Within r²SCAN's bands fitted to HSE06's (with spin-orbit coupling), orthorhombic SnCdAg2S4 (space group Pmn2_1, No. 31) is found to have an input bandgap (HSE06+SOC) of 1.41 eV.
Within r²SCAN+rVV10, rhombohedral DyTlSe2 (space group R-3m, No. 166) is found to have an E_f of -1.6 eV per atom.
Within r²SCAN, orthorhombic GaSi3 (space group Cmce, No. 64) is found to have a mean atomic volume of 20 Å³/atom.
Within r²SCAN+rVV10, BaCaNi3 (space group P3m1) is found to have an interband ε2 at 0.5 eV of 70, an interband ε2 at 0.75 eV of 46, an interband ε2 at 1 eV of 28, an interband ε2 at 1.25 eV of 19, an interband ε2 at 1.5 eV of 14 and an interband ε2 at 2 eV of 11.
Within r²SCAN+rVV10, Ba2MgAsP (space group Cmc21) is found to have a VB1–VB2 splitting of 0.19 eV.
monoclinic YLiSiO4 (space group P2_1/c, No. 14) was studied in r²SCAN, where its ρ_calc equals 3.76 g/cm³, its decomposition energy (negative if stable) equals -8 meV per atom and its cohesive energy Ec equals 6.36 eV per atom.
Ta3Ru (space group Fm-3m) was studied in PET-OMAD-S (machine-learned potential), where its Voigt–Reuss–Hill shear modulus equals 90.86 GPa, its Young's modulus (Voigt–Reuss–Hill average) equals 239.8 GPa, its elastic stiffness constant C11 equals 356.5 GPa, its elastic stiffness constant C12 equals 154.2 GPa, its elastic stiffness constant C44 equals 84.58 GPa and its VRH Poisson's ratio equals 0.320.
orthorhombic MgBaTe2O7 (space group Ama2, No. 40) was studied in r²SCAN, where its hull distance equals 0.0 meV per atom, its cohesive energy Ec equals 4.52 eV per atom, its ρ_calc equals 5.63 g/cm³ and its ΔHf (incl. SOC) equals -1.946 eV per atom.